Simulation summary

With r2SCAN meta-GGA, we obtain for CdBeS₂ (Pmc2₁, no. 26) (temperature: 300 K) a median free path (heat carriers) of 170 nm, a median speed (heat carriers) of 2.6 km/s and a median lifetime (heat carriers) of 72 ps.

With r²SCAN+rVV10, we obtain for tolbachite (copper(II) chloride) (temperature: 300 K) a median free path (heat carriers) of 18 nm, a median speed (heat carriers) of 3.5 km/s and a median lifetime (heat carriers) of 5.3 ps.

Calculations on LiYW2O8 (P2/c) (at 300 K) with r2SCAN meta-GGA yield a median free path (heat carriers) of 5.0 nm, a median speed (heat carriers) of 2.1 km/s and a median lifetime (heat carriers) of 2.6 ps.

Calculations on SrCa2WO6 (R3) (at 600 K) with r2SCAN meta-GGA yield a median free path (heat carriers) of 17 nm, a median speed (heat carriers) of 2.9 km/s and a median lifetime (heat carriers) of 4.5 ps.

With r²SCAN+rVV10, we obtain for Mg₂Al₂Te₂Se₃ (P3̄m1, no. 164) (temperature: 300 K) a median free path (heat carriers) of 25 nm, a median speed (heat carriers) of 2.0 km/s and a median lifetime (heat carriers) of 12 ps.

With r2SCAN meta-GGA, we obtain for quartz-type boron phosphate (temperature: 300 K) a median free path (heat carriers) of 33 nm, a median speed (heat carriers) of 4.5 km/s and a median lifetime (heat carriers) of 7.3 ps.

With r2SCAN meta-GGA, we obtain for CuAl₅Se₈ (F4̄3m, no. 216) (temperature: 600 K) a median free path (heat carriers) of 35 nm, a median speed (heat carriers) of 2.9 km/s and a median lifetime (heat carriers) of 11 ps.

Calculations on BaFe₂(SeO₃)₄ (P2/c, no. 13) (temperature: 600 K) with r²SCAN+U yield a median free path (heat carriers) of 3.1 nm, a median speed (heat carriers) of 1.8 km/s and a median lifetime (heat carriers) of 1.9 ps.